LiMn<sub>2</sub>P<sub>3</sub>O<sub>10</sub> (#11) by r2SCAN+U => minimum P–O interatomic distance 1.50 Å, minimum Li–O interatomic distance 1.99 Å, minimum Mn–O interatomic distance 2.13 Å
Sr<sub>2</sub>CrN<sub>3</sub> (#2), holes by r2SCAN with spin–orbit coupling (remark: The undoped crystal's own electrons and holes change the coefficient by 10 μV/K or more up to 10¹⁸ per cm³ at 600 K and up to 10¹⁹ at 900 K, and the second set's often at heavier doping and lower temperature too. Those values, of which some even have their sign reversed, hang on the gap, and on giving electrons and holes the same relaxation time. r2SCAN usually makes a gap too narrow. HSE06 gives these bands a gap of 1.94 eV) => maximum PF/τ at 300 K 13 ×10¹⁰ W/(m K² s), maximum PF/τ at 600 K 12 ×10¹⁰ W/(m K² s), maximum PF/τ at 900 K 9.5 ×10¹⁰ W/(m K² s)
TaZn on amorphous Al2O3 by r2SCAN with HSE06 band edges (remark: a learned potential made the glass; doubtful) => hole injection barrier 4.414 eV
Ca<sub>2</sub>CeThP<sub>4</sub> (#10) by r2SCAN+rVV10 => computed min. direct gap (incl. SOC) 0.78 eV
Ti3VO8 (C222), -1.5% biaxial strain in the (100) plane by PBEsol => net magnetic moment μ 0.08 μB per atom
MnRhPt<sub>6</sub> (#225) by r²SCAN => bulk modulus 250 GPa
SrLa<sub>3</sub>MgAlO<sub>8</sub> (#38) by r²SCAN => average volume per atom 13.2 Å³ per atom
Mg<sub>4</sub>TeSe<sub>3</sub> (#160), Br replacing Se, site at 0 0 0.55, multiplicity 3, Wyckoff letter a by r2SCAN+rVV10 with HSE06 band edges => ε(+/0) − E<sub>v</sub> 2.39 eV, E<sub>c</sub> − ε(+/0) 0.06 eV
Be<sub>2</sub>GaPN<sub>4</sub> (#31), Na replacing Be by the study of a defect (r2SCAN, against HSE06's band edges, with one trapped carrier's self-interaction removed) => defect formation energy E<sub>f</sub> (E<sub>F</sub> at midgap, most favorable chemical potentials) 2.47 eV
57R-SiC(10-11) surface (#160), terminated by SiC over SiC, SiC and Si<sub>2</sub>C<sub>2</sub>, from the bulk band edges by HSE06 => VBM depth below vacuum 6.18 eV; vs lab value: SiC (phase not stated): surface ionisation energy 6.5 eV (approximate value)
non-crystalline 43.8Al<sub>2</sub>O<sub>3</sub>·26.6ZrO<sub>2</sub>·12.5La<sub>2</sub>O<sub>3</sub>·17.2TiO<sub>2</sub> by r2SCAN+rVV10 (remark: a learned potential made the glass) => constant-volume specific heat (harmonic approximation, 500 K) 0.674 kJ/(kg K), constant-volume specific heat (harmonic approximation, 600 K) 0.703 kJ/(kg K)
Y<sub>6</sub>IrSn<sub>2</sub> (#189) by r²SCAN => Sn 5p electron count per atom (filled states) 3.3, centre of gravity of the occupied Sn 5p states with respect to the Fermi energy -2.05 eV
AgInBi (F-43m) by optB88-vdW => DOS within ~0.4 eV of E<sub>F</sub> 0.566 states/eV per atom
C12H14N2O2S2 (P-1) by HSE06 => computed band gap 3.70 eV
C<sub>11</sub>H<sub>14</sub>N<sub>4</sub> (#2) by HSE06 => computed band gap 4.38 eV
chalcopyrite CuGaTe<sub>2</sub>, Ru replacing Cu, substitution level 1/10 by PBEsol (remark: doubtful: the moment doesn't fit the electron count, so bands are partly filled on this k-mesh) => computed E<sub>LUMO</sub> − E<sub>HOMO</sub> 0.000 eV